* Na₂Sr₃ThS₆ [C2/m]: r2SCAN+rVV10 cell volume V (24 atoms) 611.5 Å³, volume per atom 25.48 Å³
* Sr₂RuSi [P4/nmm]: r²SCAN cell volume V (Z = 2) 260.8 Å³
* ScGe₂SbSe₅ [P3m1]: LDA cell volume V 203.2 Å³, number of atoms in the cell 9
* tetragonal perovskite SrHfO₃: SevenNet-l3i5+D3(BJ) (machine-learned potential) cell volume V (Z = 4) 273.5 Å³, volume per atom 13.67 Å³
* Sr₂PtLi [Cm]: HSE06 cell volume V 265.8 Å³, number of atoms in the cell 8, volume per atom 33.22 Å³
* Mo₃Nb₇ [C2/m]: r²SCAN cell volume V 343.1 Å³, number of atoms in the cell 20
* Dy₃CoGaSe₇ [P6₃]: PBE cell volume V (Z = 2) 557.5 Å³
* NaSmO₂ [I4₁/amd]: r²SCAN cell volume V (16 atoms) 234.6 Å³
* CaCrO₃ [Pnma]: r²SCAN cell volume V (Z = 4) 209.0 Å³, volume per atom 10.45 Å³
* Au₄NiGa [Cmmm]: MACE-MPA-0 (machine-learned potential) cell volume V (12 atoms) 196.2 Å³
* Nb2W2Se5Te3 [P3m1]: rev-vdW-DF2 cell volume V (12 atoms) 275.9 Å³